tetragonal SmCo2Ge2 [I4/mmm, #139] was studied in r2SCAN, where its unscreened plasma energy of free electrons equals 3.48 eV, its lowest plasmon equals 17.34 eV, its sunlight absorbed by an opaque piece equals 49 %, its daylight through a 10 nm film equals 33 % and its mean interband ε2 from 800 to 2500 nm equals 24.

Within r2SCAN, orthorhombic SiO2 (silica) [Pna2_1, #33] is found to have an electronic permittivity of 2.15, a lowest optical vibration at Γ of 74 cm⁻¹ and a highest vibration at Γ, with the longitudinal shift of 1264 cm⁻¹. Measurements on SiO2 (amorphous) find an electronic permittivity of 2.25.